DFT results

When orthorhombic Ag7CaF12 (space group Immm) is calculated with r2SCAN, the PDOS(E_F) of silver 4d orbitals per eV per atom of Ag is 0.35, the PDOS(E_F) of calcium 3d orbitals per eV per atom of Ca is 0.012 and the PDOS(E_F) of fluorine 2p orbitals per eV per atom of F is 0.10.
We ran r2SCAN+U on tetragonal MnCoNiF6 (space group P42nm) and found that its rms vibrational amplitude of nickel in the c direction at 298 K is 0.073 angstrom, its rms displacement of Ni perpendicular to c at 298 K is 0.081 angstrom, its rms vibrational amplitude of cobalt in the c direction at 298 K is 0.073 angstrom, its rms displacement of Co perpendicular to c at 298 K is 0.085 angstrom, its rms vibrational amplitude of manganese in the c direction at 298 K is 0.078 angstrom and its rms displacement of Mn perpendicular to c at 298 K is 0.092 angstrom.
When rhombohedral YCsS2 (space group R3m) is calculated with PBEsol, the V/N is 28 Å^3/atom.
We ran mBJ on α-cobaltous iodide (space group P-3m1) (geometry from r2SCAN+U with rVV10 dispersion) and found that its theoretical E_g (direct) is 2.13 eV.